Simulation summary

AlMn4GeC2 (space group #187)
functional: DFT-r2SCAN
DOS at the Fermi level: 0.47 per eV per atom

PtO2 (space group #166)
functional: rVV10
lowest zone-centre optic mode frequency (negative when imaginary): 483.5 1/cm

CsLiFeS2 (space group Cmme)
functional: DFT-r2SCAN
electron effective mass along a: 1.6 m_0

InAu2Mg7 (space group #139)
functional: DFT-r2SCAN
elastic modulus c11: 94.6 GPa
elastic modulus c12: 29.5 GPa
elastic modulus c13: 42.0 GPa
elastic modulus c33: 78.2 GPa
elastic modulus c44: 33.7 GPa
elastic modulus c66: 26.0 GPa

PdF4 (space group Fdd2), electrons
functional: HSE06 with spin–orbit coupling
remark: The electrons are so heavy that they may hop rather than move in bands, which the calculation assumes
maximum S²σ/τ at room temperature: 19 ×10¹⁰ W/(m K² s)
maximum S²σ/τ at 600 K: 23 ×10¹⁰ W/(m K² s)
maximum S²σ/τ at 900 K: 23 ×10¹⁰ W/(m K² s)

CuHo3GeS7 (space group #173), 600 K
functional: DFT-r2SCAN
cubic anharmonicity of the forces at classical thermal amplitudes as a percentage of the harmonic term: 24
4ph percentage of the scattering rate of heat-carrying modes: 13
percent of lattice heat conduction due to interband phonon tunneling: 24

CaGe/GaAs (100) Schottky contact
functional: DFT-r2SCAN
interfacial energy per unit area (γ_int): -0.36 J m-2

Sc5CoAl4 (space group P4/mmm)
functional: DFT-r2SCAN
Sc 3d PDOS at EF (states/eV/Sc atom): 0.51
Co 3d PDOS at EF (states/eV/Co atom): 0.13
Al 3p PDOS at EF (states/eV/Al atom): 0.14

SnCdK2O4 (space group #5)
functional: DFT-r2SCAN
calculated energy band gap: 2.2 eV

La2GeO4(CO3) (space group P-1)
functional: DFT-r2SCAN
elastic modulus c11: 172 GPa
elastic modulus c12: 56.3 GPa
elastic modulus c13: 58.7 GPa
elastic modulus c22: 182 GPa
elastic modulus c23: 71.9 GPa
elastic modulus c33: 175 GPa

ZrHfO4 (space group #7), W-Y pair (W_Hf–Y_Hf), compositionally ordered alloy
functional: DFT-r2SCAN
remark: some electrons of W_Hf–Y_Hf(-4) may be the host's own; some electrons of W_Hf–Y_Hf(-5) may be the host's own; W_Hf–Y_Hf(-5) may not be converged
(4-/5-) defect level above the top of the valence band: 4.60 eV

a-Al25Hf12.5O62.5, B replacing Al
functional: DFT-HSE06
remark: this method failed its lab check; a learned potential made the glass; the carrier often lies away from the defect
standard deviation of the (+1/0) trap level above EV among sites: 0.24 eV
standard deviation of the (0/-1) trap level above EV among sites: 0.17 eV

Nb2TiZnO8 (space group #3)
functional: DFT-r2SCAN
E_above_hull: 23 meV atom⁻¹
cohesive energy per atom: 6.28 eV/atom
ρ: 5.35 g/cm³

Sn3PtIrRhLa3 (space group #174)
functional: DFT-r2SCAN
Sn 5p PDOS at EF (states/eV/Sn atom): 0.44

Ca2P2S6 (space group #148)
functional: r2SCAN+rVV10
pressure coefficient of the band gap dE_g/dP: -51.9 meV/GPa
calculated ∂Eg/∂(ln V): 1.05 eV
calculated change in the smallest direct energy gap per unit volumetric strain: 0.52 eV
bulk modulus of elasticity: 20.3 GPa

Al5Ga2P7 (space group #160)
functional: DFT-PBEsol
hole effective mass mh* harmonically averaged over directions: 0.344 m_0